Computed values

formula	space group	theory	result
SrPtIn2	Cmcm, #63	r2SCAN	volume at 300 K 24.93 Å³/atom; density at 300 K 8.53 g/cm³; static bulk modulus 56 GPa; bulk modulus at 0 K 55 GPa; bulk modulus at 300 K 52 GPa; heat capacity at constant pressure at 300 K 100.8 J/(mol K)
CrCo4Rh2Pd	P-4m2	PBEsol+DMFT	electronic heat capacity coefficient γ 55.560 mJ/(mol K²)